Calculated properties

[r2SCAN] MgPd2Pt [Fm-3m, No. 225]: unscreened Drude ħω_p = 2.59 eV, solar absorptance α_s (opaque) = 40 %, visible light transmittance of a 10 nm film = 19 %, interband ε_2 averaged over 800–2500 nm = 41
[r2SCAN] Fe8Ge [I4/mmm, No. 139] (remark: elastically unstable): 11 component of the elastic stiffness tensor in Voigt notation = 286 GPa, 12 component of the elastic stiffness tensor in Voigt notation = 74.7 GPa, 13 component of the elastic stiffness tensor in Voigt notation = 114 GPa, 33 component of the elastic stiffness tensor in Voigt notation = 234 GPa, 44 component of the elastic stiffness tensor in Voigt notation = 46.0 GPa, 66 component of the elastic stiffness tensor in Voigt notation = -35.1 GPa
[PBEsol] ordered Hf0.5Zr0.5O2 [Pmmn, No. 59]: average volume per atom = 11 A^3/atom
[r2SCAN] Sc2RuIrGa4 [Amm2, No. 38]: N(E_F) including spin-orbit coupling = 0.60 per eV per atom
[r2SCAN+U] Y2ZnNiO6 [R-3, No. 148]: mean polar LO phonon energy = 47 meV
[r2SCAN+rVV10 shifted to the HSE06 gap] Na3CmI6 [C2, No. 5]: long-wavelength refractive index = 1.89, ε_∞ = 3.57, real part of the complex refractive index at 589 nm = 1.94, birefringence Δn at long wavelengths = 0.006, birefringence at a wavelength of 589 nm = 0.007, V-number = 25
[HSE06] CaAlSiO4F [C2/c, No. 15]: ε_∞ = 2.71, refractive index n = 1.65, birefringence = 0.037, below-gap reflectance = 0.060, α_e = 7.46 Å³ per formula unit
[r2SCAN+rVV10 with HSE06 band edges] vertical SiH/MoSi2N4 heterostructure of monolayers (remark: this method failed a lab check: barrier for holes): E_v(MoSi2N4) - E_v(SiH) = -0.400 eV
[r2SCAN+rVV10] PbCdOF2 [Cmcm, No. 63]: calculated VBM–CBM gap = 2.4 eV
[r2SCAN+rVV10] Rb3Pm2ErS6 [C2/m, No. 12]: formation energy = -2.2 eV/atom
[r2SCAN] TaFeNiRu [Pmmm, No. 47], 99Ru Mössbauer effect: Ru IS vs. Ru metal = 0.03 mm/s, signed quadrupole coupling constant (QCC) of Ru = -0.43 mm/s, ruthenium electric field gradient (V_zz) = -5.59 ×10²¹ V/m², η_Q(Ru) = 0.22
[r2SCAN+rVV10 with HSE06 band edges] P21/c SrNb2O6(010) on I-42d ZnGeAs2(110): E_v(SrNb2O6) - E_v(ZnGeAs2) = -3.75 eV, E_c(SrNb2O6) - E_c(ZnGeAs2) = -0.26 eV
[a dielectric-dependent hybrid + spin-orbit coupling] PbHf0.5Ti0.5O3/SrTiO3 on SrTiO3(001): E_v(PbHf0.5Ti0.5O3) - E_v(SrTiO3) = 0.888 eV, calculated energy gap of PbHf0.5Ti0.5O3 = 3.064 eV, calculated energy gap of SrTiO3 = 3.447 eV
[r2SCAN] Mg2MoPd9 [P4/mmm, No. 123]: Im ε_inter at ħω = 3 eV = 17, Im ε_inter at ħω = 5 eV = 5.6
[HSE03] ordered Sc0.75In0.25N [Cmmm, No. 65]: calculated lowest direct band-gap energy E_dir = 1.641 eV
[r2SCAN] CuSbAsO6 [C2/c]: shear modulus of elasticity = 56.6 GPa, Young's modulus of elasticity = 147 GPa, transverse contraction ratio = 0.30, ρ = 6.06 g/cm³, incompressibility K = 106 GPa, universal anisotropy factor A_U = 1.9
[r2SCAN+rVV10] Na2CeSn3Se6 [C2/m, No. 12]: Ce 5d orbital occupancy per atom = 2.1, Ce 4f orbital occupancy per atom = 1.1, band center ε_4f − E_VBM of occupied Ce states = -0.97 eV, Sn 5s orbital occupancy per atom = 1.9, band center ε_5s − E_VBM of occupied Sn states = -5.55 eV, Sn 5p orbital occupancy per atom = 1.7
[r2SCAN with HSE06 band edges] LiCa2C3H [P4/mbm, No. 127], H vacancy defect, at the allowed chemical potentials that minimize its formation energy: ΔH_f (E_F = E_VBM + E_g/2) = 0.20 eV
[r2SCAN with HSE06 band edges] orthorhombic lanthanum scandium oxide [Pnma, No. 62], Pr replacing La, at the allowed chemical potentials that minimize its formation energy: defect formation energy ΔH_D,q (q = 0, E_F = E_V) = -0.02 eV
[r2SCAN] La2YbNiPt2Pb3 [Amm2]: net magnetization = 0.0 μB per atom
[r2SCAN] Li4HgAs2 [R-3m, No. 166]: energy offset between the first and second valence bands = 0.00 eV
[r2SCAN+rVV10] NiV2Se6 [C2/m, No. 12]: CIELAB lightness L* = 70, a* coordinate in CIELAB color space = 1, CIELAB b* = -1, C* = 2
[PBEsol+DMFT] Cr2PdTe6 [P-31m, No. 162], at a pressure of 8 GPa: calculated VBM–CBM gap = 0.0 eV
[r2SCAN] SrGaAlS4 [P4/nbm, No. 125], evaluated at temperature T = 300 K: phonon thermal conductivity (κ_ph) = 3.9 W/(m·K), lattice thermal conductivity κ_l in the absence of isotopic disorder = 3.9 W/(m·K), κ_L at 100 nm grain size = 2.9 W/(m·K), lattice thermal diffusivity = 2.5 mm²/s, C_V = 1.54 MJ/(m³ K), heat-capacity-weighted anharmonic linewidth (% of frequency) = 1.8